Q: What does r2SCAN give for a (100)-oriented WRe surface in Amm2 (slab: large)?
A: The ΔE_H2O* (r2SCAN) is -1.01 eV, the ΔE_NH3* (r2SCAN) is -1.33 eV and the H2O adsorption energy minus NH3 adsorption energy with the r2SCAN meta-GGA functional is 0.32 eV.

Q: What does r2SCAN give for a (0001)-oriented NiPt3 surface in P-3m1 (slab: large)?
A: The ΔE_H2O* (r2SCAN) is -0.34 eV, the ΔE_NH3* (r2SCAN) is -1.09 eV and the H2O adsorption energy minus NH3 adsorption energy with the r2SCAN meta-GGA functional is 0.75 eV.